Simulation summary

formula, symmetry, theory, result
MgAgSb, P4/nmm, DFT (r2SCAN), unit-cell volume (18 atoms) 411.5 Å³
Ta3W3C5, "Cm, #8", optB88-vdW, unit-cell volume 254.2 Å³; number of atoms in the cell 22; volume per atom 11.55 Å³